DFT results

With HSE06 + SOC, we obtain for CuBeGaSe3 (space group Cm) a 900 K intrinsic carrier concentration of 7.7e+14 cm^-3.